First-principles data

Q: What does r2SCAN+U give for Li3Nb2VO6 [C2/m]?
A: The cell volume (Z = 2) is 228.2 Å³.

Q: What does DFT (r2SCAN) give for Sn2SiGe3 [Cm]?
A: The conventional cell volume (Z = 2) is 312.5 Å³.